Task: estimate the r2SCAN+rVV10 result for V4Ga2O9 (P-3c1).
Answer: net magnetic moment 0.0 μB per atom

Task: estimate the r2SCAN+U result for CoGeB2O6 (R-3).
Answer: net magnetic moment 0.3 μB per atom